First-principles data

| Compound | Space group | Case | Theory | Result | measured |
|---|---|---|---|---|---|
| TiPd3Zn2 | P4/mmm, No. 123 | - | PBEsol+DMFT | electronic heat capacity coefficient γ 11.628 mJ/(mol K²) | - |
| Ca3Rh2 | R-3, No. 148 | - | r2SCAN | energy above hull 63 meV/atom; cohesive energy 3.73 eV/atom; states at Fermi level 0.51 per eV per atom; unenhanced Sommerfeld coefficient 6.00 mJ/(mol K²); density 4.48 g/cm³ | - |
| Y4Ir3 | R-3m, No. 166 | - | r2SCAN | energy above hull 0.0 meV/atom; cohesive energy 6.27 eV/atom; states at Fermi level 0.45 per eV per atom; unenhanced Sommerfeld coefficient 7.42 mJ/(mol K²); density 9.86 g/cm³; formation energy with spin-orbit coupling -0.834 eV/atom | - |
| SrAu3Ga3 | Pmmn, No. 59 | - | r2SCAN | energy above hull 0.0 meV/atom; cohesive energy 3.47 eV/atom; states at Fermi level 0.34 per eV per atom; unenhanced Sommerfeld coefficient 5.53 mJ/(mol K²); density 10.49 g/cm³; formation energy with spin-orbit coupling -0.546 eV/atom | - |
| LaTi2MgC | P4/mmm, No. 123 | - | PBEsol+DMFT | electronic heat capacity coefficient γ 19.785 mJ/(mol K²) | - |
| Ba3AlSn2 | Pnma, No. 62 | - | r2SCAN | energy above hull 55 meV/atom; cohesive energy 3.36 eV/atom; states at Fermi level 0.19 per eV per atom; unenhanced Sommerfeld coefficient 2.70 mJ/(mol K²); density 4.74 g/cm³; formation energy with spin-orbit coupling -0.655 eV/atom | - |
| V3Mo2B6 | Cmmm | - | r2SCAN | energy above hull 19 meV/atom; cohesive energy 6.41 eV/atom; states at Fermi level 0.50 per eV per atom; unenhanced Sommerfeld coefficient 12.9 mJ/(mol K²); density 6.76 g/cm³ | - |
| Ni3Li | Pm-3m, No. 221 | - | PBEsol+DMFT | electronic heat capacity coefficient γ 30.776 mJ/(mol K²) | - |
| Te (tellurium) | R-3, No. 148 | - | PBEsol | lowest optical phonon at the zone centre (negative if imaginary) 65.43 cm⁻¹; mean linear thermal expansion coefficient at 300 K 12.90 10⁻⁶/K; mean Grüneisen parameter at 300 K 0.660; heat capacity at constant pressure at 300 K 24.72 J/(mol K); entropy at 298.15 K 49.27 J/(mol K) | Te (II): standard entropy 11.88 cal/(mol K) (298 K); Te (P3121): Grüneisen parameter 1.28 (298 K), heat capacity 25.07 J/(mol K) (300 K); Te (hexagonal, P3121): linear thermal expansion coefficient 16.8 10⁻⁶/K |
| La(SO4)Cl | P21/c | - | r2SCAN | isochoric heat capacity (50 K) 30.8 J/(mol K); isochoric heat capacity (100 K) 68.6 J/(mol K); isochoric heat capacity (200 K) 103.6 J/(mol K); isochoric heat capacity (298 K) 123.9 J/(mol K); isochoric heat capacity (600 K) 154.0 J/(mol K); isochoric heat capacity (1000 K) 165.9 J/(mol K) | - |
| Co5Cu3 | R-3m, No. 166 | (0001) plane strained biaxially by +0.75% | PBEsol+DMFT | electronic heat capacity coefficient γ 178.56 mJ/(mol K²) | - |
| Ti2Ir3Ga2 | R-3m | - | r2SCAN | energy above hull 86 meV/atom; cohesive energy 5.99 eV/atom; states at Fermi level 0.26 per eV per atom; unenhanced Sommerfeld coefficient 4.34 mJ/(mol K²); density 12.28 g/cm³; formation energy with spin-orbit coupling -0.774 eV/atom | - |